DFT results

With r²SCAN, we obtain for AsBePSn in I2_12_12_1, orthorhombic a constant-volume heat capacity at 50 K of 19.6 J/(mol K), a constant-volume heat capacity at 100 K of 43.6 J/(mol K), a constant-volume heat capacity at 200 K of 72.0 J/(mol K), a constant-volume heat capacity at 298 K of 84.4 J/(mol K), a constant-volume heat capacity at 600 K of 95.2 J/(mol K) and a constant-volume heat capacity at 1000 K of 98.0 J/(mol K).

With r²SCAN, we obtain for CsHoK2O8P2 in P-3m1, trigonal a constant-volume heat capacity at 50 K of 77 J/(mol K), a constant-volume heat capacity at 100 K of 150 J/(mol K), a constant-volume heat capacity at 200 K of 217 J/(mol K), a constant-volume heat capacity at 298 K of 256 J/(mol K), a constant-volume heat capacity at 600 K of 312 J/(mol K) and a constant-volume heat capacity at 1000 K of 335 J/(mol K).